[r²SCAN] Ni6CuGa intermetallic in P4/mmm, (113) surface plane: work function φ = 4.77 eV
[r²SCAN with HSE06 band edges] ZnInPS in R3m, vanadium substitutional on zinc: luminescence band width at 300 K for capture of an electron by the defect with charge +1 = 0.33 eV
[r²SCAN] ordered Cd0.5Mg0.5S0.5Se0.5 in Cm: frequency of the lowest Γ-point optical mode (negative values denote imaginary frequencies) = 38.45 cm-1
[r²SCAN+rVV10] K6Br5Cl in C2/m: K–Cl nearest-neighbor distance = 3.18 Å, K–Br nearest-neighbor distance = 3.24 Å
[HSE] CaBO2(OH) in P21/c: theoretical minimum direct energy gap = 6.85 eV, theoretical band gap with SOC = 6.85 eV
[r²SCAN] Sc3Fe4Ge4 (scandium iron germanide) in Immm: total magnetic moment per atom = 0.00 μB/atom
[LDA] Ti2Pt intermetallic in I4/mmm: frequency of the lowest Γ-point optical mode (negative values denote imaginary frequencies) = 151.3 cm-1
[r²SCAN+rVV10] C16H8MnN10O4 in P21/c: Weiss constant θ = -0.78 K
[r²SCAN+U+rVV10] Rb3Mn2PdCl9 (rubidium manganese palladium chloride) in P-3m1: E_form = -1.72 eV atom⁻¹
[r²SCAN] Mn6AlSi (manganese aluminum silicide) in P4/mmm: B_0 = 126 GPa
[GGA-PBEsol] Gd3ScO (gadolinium scandium oxide) in Pm-3m, pressurized to 3 GPa (remark: not the ground state): total magnetic moment per atom = 4.29 μB/atom
[r²SCAN] Ti3Rh2Zn3 intermetallic in P-62m: λ_dip (reflectance) = 740 nm, reflectivity at the dip = 56 %
[r²SCAN with spin–orbit coupling] AgSbO(SeO3)2 in Cmcm: SOC-induced valence-band spin splitting = 0.00 meV, valence-band spin-splitting constant = 0.00 eV Å, magnitude of the conduction-band spin splitting = 0.00 meV, spin-splitting parameter α of the conduction band = 0.00 eV Å
[PBEsol+DMFT] MgMnCu4Zn2 intermetallic in P4/mmm, ε_biax = +1.5% in the (100) plane: highest long-lived on-site d-electron moment in the paramagnetic (PM) phase = 3.362 μ_B, max. d-shell μ_inst = 3.511 μ_B
[r²SCAN] LaRuZn11 intermetallic in C2/m: magnitude of the Ru quadrupole coupling constant = 23.6 MHz, highest nuclear quadrupole resonance frequency of ruthenium = 7.05 MHz
[r²SCAN with spin–orbit coupling] C6H4Cu2N4S2 in P21/c (remark: The undoped crystal's own electrons and holes change the coefficient by 10 μV/K or more up to 10¹⁹ per cm³ at 900 K, and the second set's often at heavier doping and lower temperature too. Those values hang on the gap, and on giving electrons and holes the same relaxation time. r2SCAN usually makes a gap too narrow. HSE06 gives these bands a gap of 2.05 eV): intrinsic conductivity normalised by the scattering time τ along the axis of highest σ at 600 K = 0.0012 ×10¹⁸ per Ω m s, intrinsic conductivity normalised by the scattering time τ along the axis of highest σ at 900 K = 0.053 ×10¹⁸ per Ω m s, undoped σ/τ along the second-best conducting axis at 600 K = 0.00036 ×10¹⁸ per Ω m s, undoped σ/τ along the second-best conducting axis at 900 K = 0.016 ×10¹⁸ per Ω m s